{"formula": "ordered In0.5Al0.5P", "sg": "P3m1, No. 156", "case": "fixed GaAlP2 cell", "xc": "RPBE", "remark": "without LO-TO splitting", "highest-frequency Γ mode without LO–TO splitting [cm-1]": 454}
{"formula": "BiSbTeS2", "sg": "Pnma, No. 62", "xc": "r2SCAN", "optical permittivity ε_opt": 12.69}